Computed values

r²SCAN+U, quasi-harmonic to first order, at constant pressure, with the electrons' part, if any predicts that ilmenite NaBiO3 (R-3) has a heat capacity at constant pressure at 300 K by r2SCAN+U of 103.5 J/(mol K).
r2SCAN predicts that the Co-Ni-Rh compound CoNi14Rh (#38) has an energy above hull of 23 meV/atom, a cohesive energy of 4.69 eV/atom, a states at Fermi level of 1.12 per eV per atom, an unenhanced Sommerfeld coefficient of 42.1 mJ/(mol K²) and a density of 9.43 g/cm³.
r2SCAN predicts that strontium copper arsenide (SrCu6As2) (#123) has an energy above hull of 26 meV/atom, a cohesive energy of 3.75 eV/atom, a states at Fermi level of 0.28 per eV per atom, an unenhanced Sommerfeld coefficient of 5.94 mJ/(mol K²) and a density of 7.14 g/cm³.
r2SCAN predicts that the Ba-Rh-Pd-Sn compound Ba2RhPdSn4 (#38) has an energy above hull of 0.0 meV/atom, a cohesive energy of 4.06 eV/atom, a states at Fermi level of 0.42 per eV per atom, an unenhanced Sommerfeld coefficient of 7.92 mJ/(mol K²), a density of 7.29 g/cm³ and a formation energy with spin-orbit coupling of -0.721 eV/atom.
r2SCAN predicts that SrPt2InGe (P21/m) has an energy above hull of 0.0 meV/atom, a cohesive energy of 4.75 eV/atom, a states at Fermi level of 0.47 per eV per atom, an unenhanced Sommerfeld coefficient of 5.55 mJ/(mol K²), a density of 10.35 g/cm³ and a formation energy with spin-orbit coupling of -0.834 eV/atom.
r²SCAN, harmonic, at constant volume predicts that dolomite-type MgSn(BO3)2 has a harmonic heat capacity at 298 K by r2SCAN of 152 J/(mol K).
PBEsol+DMFT gives a thin film exposing the (010) face of Ir-Pt compound Ir2Pt (about 12 Å thick, with Rh for the outermost Ir) an electronic heat capacity coefficient γ of 9.546 mJ/(mol K²).
PBEsol+DMFT gives the (010) facet of V-Pd compound V4Pd (#69) (4.2 Å film) an electronic heat capacity coefficient γ of 24.975 mJ/(mol K²).
r²SCAN+rVV10 predicts that Ba6AsS3Br2 (#12) has an energy above hull of 4 meV/atom, a cohesive energy of 4.57 eV/atom, a states at Fermi level of 0.24 per eV per atom, an unenhanced Sommerfeld coefficient of 6.8 mJ/(mol K²) and a density of 4.65 g/cm³.
PBEsol+DMFT predicts that the Hf-Ag-Ni-Cu compound HfAgNiCu (#47) has an electronic heat capacity coefficient γ of 5.600 mJ/(mol K²).
r2SCAN gives BiCu2O2(AsO4) (#62) a vibrational entropy (50 K) of 20 J/(mol K), a vibrational entropy (100 K) of 63 J/(mol K), a vibrational entropy (200 K) of 148 J/(mol K), a vibrational entropy (298 K) of 218 J/(mol K), a vibrational entropy (600 K) of 367 J/(mol K) and a vibrational entropy (1000 K) of 489 J/(mol K).
PBEsol+DMFT gives ReMoB4 (Cm) an electronic heat capacity coefficient γ of 3.408 mJ/(mol K²).